{"compound": "RbCO3", "space_group": "R-3c", "system": "on the lattice of CsCO3", "method": "SevenNet-l3i5 (machine-learned potential)", "lowest zone-center optical phonon frequency (negative if imaginary) [cm⁻¹]": 37.86}